Within r²SCAN+U, Fe-langasite Sr₃Fe₃TaSi₂O₁₄ is found to have a highest lattice vibrational frequency of 1018 cm⁻¹, a highest Γ-point LO phonon wavenumber of 1008 cm⁻¹, a phonon band centre of 385 cm⁻¹, a Debye temperature θ_D from the average phonon frequency of 738 K, a width of the widest forbidden frequency range between phonon bands of 97 cm⁻¹ and a zero-point energy (ZPE) of 71.5 meV atom⁻¹.
Within r²SCAN+U, Ni1 O2 Se1 [Pm] (remark: has imaginary modes; may be too low, without LO-TO splitting) is found to have a highest lattice vibrational frequency of 818 cm⁻¹.
As3 Ge2 Sn1 [C2/m] was studied in r²SCAN+rVV10 (remark: may be too low, without LO-TO splitting), where its highest lattice vibrational frequency equals 287 cm⁻¹.
Co5 Ni1 O12 [P1̄] was studied in r²SCAN+U+rVV10, where its highest lattice vibrational frequency equals 710 cm⁻¹, its highest Γ-point LO phonon wavenumber equals 710 cm⁻¹, its phonon band centre equals 460 cm⁻¹, its Debye temperature θ_D from the average phonon frequency equals 882 K, its width of the widest forbidden frequency range between phonon bands equals 0 cm⁻¹ and its zero-point energy (ZPE) equals 85.5 meV atom⁻¹.